DFT results

With r2SCAN, we obtain for PtBi2 (Pbca) a density of 12.91 g/cm³, an energy above competing phases of -70 meV/atom, a cohesive energy of 3.69 eV/atom and a states at Fermi level of 0.23 per eV per atom. In the lab, it shows a density of 13.34 g/cm³ (pararammelsbergite, 298 K). With r2SCAN, we obtain for Ag1 Au3 Pd3 (P6_3/m) an interband ε2 (3 eV) of 11 and an interband ε2 (5 eV) of 5.1.